DFT results

crystal  symmetry  method  result
cubic vacancy-ordered double perovskite Rb₂TeI₆  -  vdW-DF-cx  unit-cell volume (Z = 4) 1542 Å³; volume per atom 42.82 Å³
monoclinic NaCd₂GaSe₃S  Cm  PET-MAD-S 1.6 (machine-learned potential)  unit-cell volume 429.2 Å³; number of formula units Z 2
monoclinic UCu₂P₂O₁₀  C2/m  HSE  unit-cell volume 398.1 Å³; number of atoms in the cell 30
monoclinic K₂CaBr₄  C2/m  r²SCAN  unit-cell volume 472.8 Å³; number of formula units Z 2
rhombohedral BaTiO₃  R3m  r²SCAN  unit-cell volume (hexagonal axes, 15 atoms) 195.4 Å³
trigonal PtPd₂  P-3m1  GGA-PBEsol  unit-cell volume (3 atoms) 44.04 Å³; volume per atom 14.68 Å³
rhombohedral V₃AsCl₃  R-3m  r²SCAN+rVV10  unit-cell volume (hexagonal axes) 407.6 Å³; number of formula units Z 3; volume per atom 19.41 Å³
hexagonal K₃Pt₄Au₁₁  P6/mmm  r²SCAN  unit-cell volume (18 atoms) 374.4 Å³
rhombohedral ordered CdS₀.₈Se₀.₂  R3m  PET-OMat-S (machine-learned potential)  unit-cell volume (hexagonal axes) 806.0 Å³; number of atoms in the cell 30; volume per atom 26.87 Å³
Ba7CaCr8F40  P1  r²SCAN+U  unit-cell volume 776.2 Å³; number of atoms in the cell 56
chalcopyrite CuAlSe2  I-42d  GGA-PBEsol  unit-cell volume (16 atoms) 341.5 Å³
orthorhombic Ba₂MgTe₃  Pnma  r²SCAN  unit-cell volume (Z = 4) 911.3 Å³
tetragonal Cu₄MoO₅  I4  r²SCAN  unit-cell volume 260.4 Å³; number of atoms in the cell 20
Ti5Te  Cmmm  r²SCAN  unit-cell volume 214.1 Å³; number of atoms in the cell 12
Sc2Ni3Si4  Cmce  r²SCAN  unit-cell volume (Z = 4) 483.1 Å³
trigonal Sr₃Cu₂RhO₉  P-3m1  r²SCAN  unit-cell volume 175.3 Å³; number of formula units Z 1
hexagonal Zr₆CoGa₂  P-62m  r²SCAN  unit-cell volume (Z = 1) 178.6 Å³
orthorhombic BaMgZnSe₃  Cmcm  GGA-PBEsol  unit-cell volume 583.9 Å³; number of atoms in the cell 24
orthorhombic HfTaReOs  Pnma  GGA-PBE  unit-cell volume (Z = 4) 269.3 Å³
rhombohedral Nb₄Pt  R-3m  GGA-PBEsol  unit-cell volume (hexagonal axes) 253.2 Å³; number of atoms in the cell 15; volume per atom 16.88 Å³
monoclinic Na₄FeO₃  Cc  r²SCAN+U  unit-cell volume 471.4 Å³; number of formula units Z 4
tetragonal La₂Ru₂PbSi  P4mm  r²SCAN  unit-cell volume 142.8 Å³; number of atoms in the cell 6; volume per atom 23.80 Å³
c-ZrO₂  -  rigid-ion Morse (force field)  unit-cell volume (12 atoms) 132.1 Å³
monoclinic Zr₂CoPdSi₂  C2/m  r²SCAN  unit-cell volume (Z = 2) 186.7 Å³
tetragonal Ce₂SbTe  P4/mmm  r²SCAN+rVV10  unit-cell volume 133.2 Å³; number of formula units Z 1
cubic HoRh  Pm-3m  MACE-MPA-0 (a learned potential that was trained on PBE), at its own relaxed structure and not DFT's  unit-cell volume (Z = 1) 39.62 Å³
BaLa2Cu  P4mm  HSE  unit-cell volume (4 atoms) 144.1 Å³
rhombohedral CaPdInGe  R3m  PET-MAD-S 1.6 (machine-learned potential)  unit-cell volume (hexagonal axes, Z = 3) 274.5 Å³
orthorhombic Pb₃Si₅  Amm2  GGA-PBEsol  unit-cell volume 423.3 Å³; number of atoms in the cell 16; volume per atom 26.46 Å³
orthorhombic ScAlTa₂O₈  Imm2  GGA-PBEsol  unit-cell volume 265.0 Å³; number of formula units Z 2
K3AgNp2S6  C2/m  r²SCAN+rVV10  unit-cell volume (24 atoms) 611.3 Å³
trigonal Ti₂SiSe₂  P-3m1  r²SCAN  unit-cell volume (5 atoms) 103.0 Å³; volume per atom 20.60 Å³